First-principles data

orthorhombic CoCaOS in Cmcm, No. 63 / MACE-MPA-0 (machine-learned potential) / volume of the unit cell: 260.1 Å³ / number of formula units Z: 4
La3Y3Zn3AlGa2 in Imm2 / HSE06 / volume of the unit cell (Z = 2): 603.9 Å³